Calculated properties

BaBiO3 [Pm-3m] by TM -> unit-cell volume 83.90 Å³, number of formula units Z 1
NiGaF5 [Cmcm] by PBE+U -> unit-cell volume (28 atoms) 355.9 Å³
Na4Ce3TbS8 [R-3m] by DFT (r2SCAN) -> unit-cell volume (hexagonal axes) 1171 Å³, number of atoms in the cell 48, volume per atom 24.39 Å³
NiI3 [R-3] by r2SCAN+U+rVV10 -> unit-cell volume (hexagonal axes, Z = 6) 769.0 Å³, volume per atom 32.04 Å³
NiCu3 [Pm-3m] by DFT (r2SCAN) -> unit-cell volume (4 atoms) 44.64 Å³
cubic BaSnO3 by B3LYP -> unit-cell volume (5 atoms) 72.35 Å³
K2Nb2MoO9 [Pm] by DFT (r2SCAN) -> unit-cell volume 365.7 Å³, number of atoms in the cell 28
PbLa2S4 [I-42d] by r2SCAN+rVV10 -> unit-cell volume 675.6 Å³, number of atoms in the cell 28
Al5NP4 [I-4] by GFN1-xTB (tight binding) -> unit-cell volume 388.8 Å³, number of formula units Z 2
La6InPb3 [Pmm2] by vdW-DF-cx -> unit-cell volume 330.0 Å³, number of atoms in the cell 10
La2Pd12As7 [P-3] by DFT (r2SCAN) -> unit-cell volume 365.2 Å³, number of atoms in the cell 21, volume per atom 17.39 Å³
Y2Ni4AlSi3 [P-4m2] by DFT (PBEsol) -> unit-cell volume (Z = 1) 147.5 Å³
In2AlB3N6 [P3m1] by rev-vdW-DF2 -> unit-cell volume (Z = 1) 130.7 Å³, volume per atom 10.89 Å³
CaY2C6 [C2/m] by DFT (PBEsol) -> unit-cell volume 249.3 Å³, number of formula units Z 2
NbGe5 [P2] by DFT (r2SCAN) -> unit-cell volume 1428 Å³, number of atoms in the cell 72
Hg2CdSeTe2 [Imm2] by PET-OMat-S (machine-learned potential) -> unit-cell volume 414.9 Å³, number of atoms in the cell 12